First-principles data

Formula	Space group	Method	Result
In2Fe3S2	R-3m	r2SCAN meta-GGA	CIELAB lightness 71; a* 3; CIELAB b* 5; CIE 1976 a,b chroma 6
C10H10Cu3N4O12	P2_1/c	r²SCAN+rVV10	shear modulus of elasticity 18.9 GPa; elastic modulus (E) 48.6 GPa; Poisson's ratio 0.28; volumetric mass density 2.67 g/cm^3; bulk modulus 22.6 GPa; universal anisotropy index A^U 7.9